Compound	Space group	System	Method	Remark	Result
tetragonal LaNbO4	-	electron transport	r2SCAN with spin–orbit coupling	-	largest ratio of power factor to scattering time at 300 K 20 ×10¹⁰ W/(m K² s); largest ratio of power factor to scattering time at 600 K 31 ×10¹⁰ W/(m K² s); largest ratio of power factor to scattering time at 900 K 31 ×10¹⁰ W/(m K² s)
C11H8FN3O	Pc	-	r2SCAN+rVV10	-	C 2p orbital occupancy per atom 2.5; DOS-weighted average of E − E_VBM over occupied C 2p states -5.20 eV; H 1s orbital occupancy per atom 0.6; DOS-weighted average of E − E_VBM over occupied H 1s states -6.22 eV; O 2p orbital occupancy per atom 4.6; DOS-weighted average of E − E_VBM over occupied O 2p states -3.44 eV
GaVO4	Cmcm	Mo on V's site	r2SCAN with HSE06 band edges	further charges may be stable	no. of unpaired electrons for defect charge +1 0.00; no. of unpaired electrons for defect charge 0 1
Cu2Ga2TeS3	C2	substitutional vanadium impurity at the Cu site, at the allowed chemical potentials that minimize its formation energy	r2SCAN with HSE06 band edges	-	energy of formation for net charge +2 with the electron chemical potential at the VBM 0.19 eV; energy of formation for net charge +1 with the electron chemical potential at the VBM 0.47 eV; energy of formation for net charge 0 with the electron chemical potential at the VBM 2.16 eV; energy of formation for net charge -1 with the electron chemical potential at the VBM 3.35 eV; energy of formation for net charge -2 with the electron chemical potential at the VBM 5.70 eV
Cs3KRe2O8	C2/m	-	r2SCAN shifted to the HSE06 gap	-	long-wavelength limit of the optical refractive index n∞ 1.78; ε_inf 3.18; refractive index at 589 nm 1.85; long-wavelength birefringence 0.091; optical birefringence at 589 nm 0.125; energy at which direct absorption first reaches 1 per micrometre 2.25 eV
Tl4BiSb3	I4/mmm	-	r2SCAN+D3(BJ)	doubtful: it relaxed to a cell whose proportions differ from the given one's by over 8%; without LO-TO splitting	maximum zone-center phonon frequency (no LO-TO splitting) 91 cm-1
CoIrZnGe	F-43m	-	r2SCAN	-	bare Drude plasma energy 4.92 eV; first (lowest) plasmon energy 19.98 eV; localised surface plasmon Q factor (−ε1/ε2) for 633 nm light 0.18; solar-weighted absorptance of an optically thick sample 43 %; fraction of daylight transmitted by a 10-nm-thick film 25 %; average interband dielectric loss factor ε″ over the 800–2500 nm band 23
Ca4N2HCl	R-3m	-	PBEsol	-	lowest zone-center optical phonon frequency (negative if imaginary) 67.87 cm-1; ⟨ε∞⟩ 5.064; polarization-averaged long-wavelength refractive index 2.250; refractive index difference ne − no -0.061